Computed values

At the r2SCAN+U+rVV10 level, K2LiCoCl6 [P-3m1, No. 164] shows an ab-plane effective electron mass of 1.6 mₑ and an electron m* (∥ c) of 22 mₑ.

According to r2SCAN+rVV10, Cs3Ce2AcSe6 [C2/m, No. 12] has an electron effective mass at 7° from the a axis of 9.1 mₑ, an electron effective mass along [010] of 9.1 mₑ and a m_e* (7° from c*) of 13 mₑ.

At the r2SCAN+U level, Na2NiPdF8 [Cmmm] shows an electron m* (∥ c) of 3.0 mₑ and an electron effective mass along [010] of 25 mₑ.

According to r2SCAN, monoclinic Li3In2(PO4)3 has an electron effective mass along [010] of 0.55 mₑ, an electron effective mass at 16° from the a axis of 0.57 mₑ and a m_e* (16° from c*) of 0.60 mₑ.

At the r2SCAN level, KCuF5 [Imma] shows an electron effective mass along [010] of 0.32 mₑ, an electron effective mass along [100] of 31 mₑ and an electron m* (∥ c) of 32 mₑ.

At the r2SCAN+rVV10 level, VO2F [Pnma, No. 62] shows an electron effective mass along [010] of 2.4 mₑ, an electron m* (∥ c) of 7.6 mₑ and an electron effective mass along [100] of 13 mₑ.

At the r2SCAN level, ruarsite (RuAsS) shows a m_e* (3° from [101]) of 0.75 mₑ, a m_e* (2° from [10−1]) of 2.4 mₑ and an electron effective mass along [010] of 3.6 mₑ.

According to r2SCAN, Cr3RhS6 [R-3, No. 148] has an ab-plane effective electron mass of 0.59 mₑ and an electron m* (∥ c) of 0.24 mₑ.